{"compound": "BiSrS2F", "space_group": "P4/nmm", "method": "PBEsol+D3(BJ)", "conventional cell volume [Å³]": 218.8, "number of formula units Z": 2}
{"compound": "Zn2Pb3S5", "space_group": "I-4m2", "method": "MS-PBEl", "conventional cell volume [Å³]": 571.9, "number of formula units Z": 2}
{"compound": "Cu3Ni", "space_group": "C2/m", "method": "GGA-PBEsol", "cell volume [Å³]": 88.13, "number of atoms in the cell": 8, "volume per atom [Å³]": 11.02}
{"compound": "In3PAsSb", "space_group": "Imm2", "method": "revPBE", "volume of the conventional unit cell (Z = 2) [Å³]": 373.5, "volume per atom [Å³]": 31.13}
{"compound": "YMgTlCl6", "space_group": "P312", "method": "r2SCAN+SOC", "cell volume V (Z = 1) [Å³]": 272.6}
{"compound": "Al2GaB3N6", "space_group": "Cm", "method": "GGA-PBEsol", "cell volume V [Å³]": 197.3, "number of atoms in the cell": 24, "volume per atom [Å³]": 8.219}
{"compound": "NbPd7", "space_group": "Fmmm", "method": "N12", "volume of the unit cell [Å³]": 479.9, "number of formula units Z": 4, "volume per atom [Å³]": 15.00}
{"compound": "orthorhombic PtGe", "method": "GGA-PBEsol", "unit cell volume (8 atoms) [Å³]": 129.3, "volume per atom [Å³]": 16.17}
{"compound": "NpNaO4", "space_group": "Cmmm", "method": "r²SCAN", "volume of the conventional unit cell (12 atoms) [Å³]": 170.9, "volume per atom [Å³]": 14.24}
{"compound": "TiSnCa2O6", "space_group": "P4/mmm", "method": "GGA-PBE", "unit cell volume (10 atoms) [Å³]": 127.3}
{"compound": "Si", "space_group": "P42/ncm", "method": "r²SCAN", "volume of the unit cell (12 atoms) [Å³]": 250.1}
{"compound": "Pd3NaAsP5", "space_group": "P21/c", "method": "GGA-PBEsol", "unit cell volume (80 atoms) [Å³]": 1370}